First-principles data

Compound	Space group	Functional	Result
monoclinic Ga₃Sc₄Y₂N₃	C2/c	r2SCAN meta-GGA	energy above hull 98 meV/atom; cohesive energy 5.30 eV/atom; states at Fermi level 0.21 per eV per atom; unenhanced Sommerfeld coefficient 5.8 mJ/(mol K²); density 5.14 g/cm³
MgAg6Au	P4/mmm	r2SCAN meta-GGA	energy above hull 64 meV/atom; cohesive energy 2.88 eV/atom; states at Fermi level 0.25 per eV per atom; unenhanced Sommerfeld coefficient 4.80 mJ/(mol K²); density 10.37 g/cm³; formation energy with spin-orbit coupling -0.088 eV/atom